Task: estimate the r²SCAN result for Hg3AsS4Br (P63mc).
Answer: VB1–VB2 splitting 0.24 eV

Q: What does r²SCAN give for Zn3GaRhO6 (zinc gallium rhodium oxide) (R3m)?
A: The VB1–VB2 splitting is 0.88 eV.